First-principles data

Within r2SCAN+rVV10, CaMgTe2 (R-3m, rhombohedral) is found to have a constant-volume heat capacity at 50 K of 41.2 J/(mol K), a constant-volume heat capacity at 100 K of 74.4 J/(mol K), a constant-volume heat capacity at 200 K of 92.0 J/(mol K), a constant-volume heat capacity at 298 K of 96.0 J/(mol K), a constant-volume heat capacity at 600 K of 98.8 J/(mol K) and a constant-volume heat capacity at 1000 K of 99.6 J/(mol K).
Within DFT (r2SCAN), orthorhombic perovskite SmScO3 is found to have a vibrational entropy S_vib at T = 50 K of 7.0 J/(mol K), a vibrational entropy S_vib at T = 100 K of 25.0 J/(mol K), a vibrational entropy S_vib at T = 200 K of 66.0 J/(mol K), a vibrational entropy S_vib at T = 298 K of 102.0 J/(mol K), a vibrational entropy S_vib at T = 600 K of 178.5 J/(mol K) and a vibrational entropy S_vib at T = 1000 K of 240.0 J/(mol K).